When SnAg2BaTeS3 in P1 is calculated with HSE06 + spin-orbit coupling, the electrical conductivity per relaxation time σ/τ of the undoped material in its most conductive direction at 600 K is 1.1e-05 ×10¹⁸ per Ω m s, the electrical conductivity per relaxation time σ/τ of the undoped material in its most conductive direction at 900 K is 0.0015 ×10¹⁸ per Ω m s, the σ2/τ (undoped, 600 K) is 8.2e-06 ×10¹⁸ per Ω m s, the σ2/τ (undoped, 900 K) is 0.0011 ×10¹⁸ per Ω m s, the undoped electrical conductivity normalised by relaxation time τ (third principal axis, 600 K) is 4.8e-06 ×10¹⁸ per Ω m s and the undoped electrical conductivity normalised by relaxation time τ (third principal axis, 900 K) is 0.00065 ×10¹⁸ per Ω m s.
We ran r²SCAN + spin-orbit coupling on Sb4Se3 in R-3m (remark: The undoped crystal's own electrons and holes change the coefficient by 10 μV/K or more up to 10¹⁹ per cm³ at 300 K, up to 10²⁰ at 600 K and up to 10²⁰ at 900 K, and the second set's often at heavier doping and lower temperature too. Those values, of which some even have their sign reversed, hang on the gap, and on giving electrons and holes the same relaxation time. r2SCAN usually makes a gap too narrow. HSE06 gives these bands a gap of 0.04 eV) and found that its intrinsic conductivity normalised by the relaxation time τ at 300 K is 1.6 ×10¹⁸ per Ω m s, its intrinsic conductivity normalised by the relaxation time τ at 600 K is 6.8 ×10¹⁸ per Ω m s and its intrinsic conductivity normalised by the relaxation time τ at 900 K is 14 ×10¹⁸ per Ω m s.
When MgBi2S4 in C2/m is calculated with HSE06 + spin-orbit coupling, the electrical conductivity per relaxation time σ/τ of the undoped material in its most conductive direction at 900 K is 0.00027 ×10¹⁸ per Ω m s, the σ2/τ (undoped, 900 K) is 7.9e-05 ×10¹⁸ per Ω m s and the undoped electrical conductivity normalised by relaxation time τ (third principal axis, 900 K) is 5.7e-05 ×10¹⁸ per Ω m s.
When CaP in P-62m is calculated with HSE06 + spin-orbit coupling, the intrinsic conductivity normalised by the relaxation time τ at 600 K is 0.00051 ×10¹⁸ per Ω m s and the intrinsic conductivity normalised by the relaxation time τ at 900 K is 0.024 ×10¹⁸ per Ω m s.
When LuTlTe2 in R-3m is calculated with r²SCAN + spin-orbit coupling (remark: The undoped crystal's own electrons and holes change the coefficient by 10 μV/K or more up to 10¹⁸ per cm³ at 900 K, and the second set's often at heavier doping and lower temperature too. Those values hang on the gap, and on giving electrons and holes the same relaxation time. r2SCAN usually makes a gap too narrow. HSE06 gives these bands a gap of 0.79 eV), the intrinsic conductivity normalised by the relaxation time τ at 600 K is 0.018 ×10¹⁸ per Ω m s and the intrinsic conductivity normalised by the relaxation time τ at 900 K is 0.23 ×10¹⁸ per Ω m s.
When Ag3PSe4 in I-42m is calculated with r²SCAN + spin-orbit coupling (remark: The undoped crystal's own electrons and holes change the coefficient by 10 μV/K or more up to 10¹⁸ per cm³ at 600 K and up to 10¹⁹ at 900 K, and the second set's often at heavier doping and lower temperature too. Those values, of which some even have their sign reversed, hang on the gap, and on giving electrons and holes the same relaxation time. r2SCAN usually makes a gap too narrow. HSE06 gives these bands a gap of 1.29 eV), the intrinsic conductivity normalised by the relaxation time τ at 600 K is 0.016 ×10¹⁸ per Ω m s and the intrinsic conductivity normalised by the relaxation time τ at 900 K is 0.22 ×10¹⁸ per Ω m s.
When half-Heusler PdScSb in F-43m is calculated with HSE06 + spin-orbit coupling, the intrinsic conductivity normalised by the relaxation time τ at 300 K is 0.0019 ×10¹⁸ per Ω m s, the intrinsic conductivity normalised by the relaxation time τ at 600 K is 0.24 ×10¹⁸ per Ω m s and the intrinsic conductivity normalised by the relaxation time τ at 900 K is 1.5 ×10¹⁸ per Ω m s.
When PdAg2Cl4 in Cmce is calculated with r²SCAN + spin-orbit coupling (remark: The undoped crystal's own electrons and holes change the coefficient by 10 μV/K or more up to 10¹⁸ per cm³ at 900 K, and the second set's often at heavier doping and lower temperature too. Those values hang on the gap, and on giving electrons and holes the same relaxation time. r2SCAN usually makes a gap too narrow. HSE06 gives these bands a gap of 2.32 eV), the undoped conductivity σ along lattice vector a divided by scattering time τ at 600 K is 0.00027 ×10¹⁸ per Ω m s, the undoped conductivity σ along lattice vector a divided by scattering time τ at 900 K is 0.017 ×10¹⁸ per Ω m s, the intrinsic σ/τ along b at 600 K is 0.00018 ×10¹⁸ per Ω m s, the intrinsic σ/τ along b at 900 K is 0.012 ×10¹⁸ per Ω m s, the c-axis electrical conductivity per relaxation time σ/τ of the undoped material at 600 K is 0.00021 ×10¹⁸ per Ω m s and the c-axis electrical conductivity per relaxation time σ/τ of the undoped material at 900 K is 0.015 ×10¹⁸ per Ω m s.